Calculated properties

Task: estimate the r2SCAN+rVV10 result for TiHfGe2AsTe in #129.
Answer: net magnetic moment 0.00 μB/formula unit

Q: What does DFT (r2SCAN) give for Sn2KAs2 in #12?
A: The net magnetic moment is 0.00 μB/formula unit.

Q: What does r2SCAN+rVV10 give for SnRb2O2S in #63?
A: The net magnetic moment is 0.00 μB/formula unit.

Task: estimate the r2SCAN+rVV10 result for CoRbGe2O6 in #162.
Answer: net magnetic moment 0.00 μB/formula unit

Task: estimate the DFT (LDA) result for GaOsBa2O6 in #225 (remark: not the ground state).
Answer: net magnetic moment 2.52 μB/formula unit

Task: estimate the DFT (r2SCAN) result for VB4 in #71.
Answer: net magnetic moment 0.00 μB/formula unit

Task: estimate the DFT (r2SCAN) result for Na3B5O9 in P1.
Answer: net magnetic moment 0.00 μB/formula unit

Q: What does r2SCAN+rVV10 give for ZrMg2Br6 in #156?
A: The net magnetic moment is 0.00 μB/formula unit.

Q: What does DFT (r2SCAN) give for Zr63Mg in #229 (remark: the magnetic order is undecided)?
A: The net magnetic moment is 1.21 μB/formula unit.

Q: What does r2SCAN+rVV10 give for NpK2Br6 in #162?
A: The net magnetic moment is 3.00 μB/formula unit.

Q: What does DFT (r2SCAN) give for Gd2O2CN2 in #164?
A: The net magnetic moment is 0.00 μB/formula unit.

Q: What does DFT (PBEsol) give for MoCsO3 in #11 (remark: another spin order may be lower)?
A: The net magnetic moment is 1.0 μB/formula unit.